Simulation summary

formula  space group  method  V 3d orbital occupancy per atom  occupied V 3d band center relative to the valence band maximum [eV]  O 2p orbital occupancy per atom  occupied O 2p band center relative to the valence band maximum [eV]
Cu3GaV4O14  #1  r2SCAN+U  2.9  -5.22  4.9  -4.48